compound; symmetry; functional; result
TlIn3P2Bi2; C2, monoclinic; r²SCAN; "unit cell volume (Z = 2) 511.8 Å³; volume per atom 31.99 Å³"
Cu5S4; I-42m; r2SCAN+rVV10; "unit cell volume (Z = 2) 290.5 Å³; volume per atom 16.14 Å³"
Lu3HfV3OsB16; Pm; HSE06; "unit cell volume 230.4 Å³; number of formula units Z 1"
Mg6PtAg; I4/mmm; PBEsol; unit cell volume (Z = 2) 305.5 Å³